Calculated properties

* Mn3Si3O10 (space group C2/c): r²SCAN+U unit-cell volume 752.6 Å³, number of atoms in the cell 64, volume per atom 11.76 Å³
* PaPtKSe3 (space group Cmcm, orthorhombic): r²SCAN+rVV10 unit-cell volume (24 atoms) 608.4 Å³
* scandium oxide (space group Immm, orthorhombic): DFT-PBEsol unit-cell volume (10 atoms) 123.7 Å³
* CO2 (space group P6422): DFT-r2SCAN unit-cell volume 72.20 Å³, number of atoms in the cell 9
* Ag3In (space group I4/mmm): PET-OMat-S (machine-learned potential) unit-cell volume (Z = 2) 152.4 Å³
* Ce2ThPu3P6 (space group C2/m): DFT-r2SCAN unit-cell volume 589.0 Å³, number of atoms in the cell 24, volume per atom 24.54 Å³
* Zn2Ni3Ti (space group P4/mmm, tetragonal): r²SCAN+SOC unit-cell volume (6 atoms) 72.71 Å³
* Zn2SSe (space group P-4m2): DFT-PBEsol unit-cell volume 82.80 Å³, number of atoms in the cell 4